DFT results

Crystal & Space group & System & Theory & Remark & Result \\
\hline
LaMnInS3 & Pnma & - & r2SCAN & - & bulk modulus K 42 GPa \\
rhombohedral AgTiB & R-3m, no. 166 & - & r2SCAN & - & computed band-gap energy 0.00 eV \\
rhombohedral Cd2BiLuO6 & R-3, no. 148 & - & HSE06 & - & computed band-gap energy 2.52 eV \\
Y5RhAg4 & P4/mmm & - & r2SCAN & - & orbital-resolved DOS at EF for Y 4d (eV⁻¹ per Y atom) 0.77; orbital-resolved DOS at EF for Rh 4d (eV⁻¹ per Rh atom) 0.44; orbital-resolved DOS at EF for Ag 4d (eV⁻¹ per Ag atom) 0.061 \\
triclinic C8H8Ag2N6O11Zn & P-1, no. 2 & - & r2SCAN+rVV10 & - & conduction-band effective mass 17.00 m_0 \\
orthorhombic Zn3Ni8La3 & Immm, no. 71 & - & r2SCAN & - & interband imaginary permittivity ε″ at 0.5 eV 79; interband imaginary permittivity ε″ at 0.75 eV 40; interband imaginary permittivity ε″ at 1 eV 36; interband imaginary permittivity ε″ at 1.25 eV 32; interband imaginary permittivity ε″ at 1.5 eV 24; interband imaginary permittivity ε″ at 2 eV 22 \\
trigonal Al10Ga2SiAs5Sb6 & P3m1, no. 156 & middle dopant pair & HSE06 & doubtful: it includes the strain energy of another functional's geometry & defect pairing energy (negative when pairing is favourable) -0.061 eV \\
monoclinic Ga5Ni2Zr4 & P2/m, no. 10 & - & r2SCAN & - & intraband plasma frequency 3.43 eV; Fermi-surface rms average of vF 4.02 ×10⁵ m/s; product of electrical resistivity ρ and carrier mean free path λ 18.2 ×10⁻¹⁶ Ω m²; min. plasma freq. 2.61 eV; ħω_p (max) 4.26 eV; electrical resistivity times electron mean free path (ρ·λ) for transport along the best axis 12.5 ×10⁻¹⁶ Ω m² \\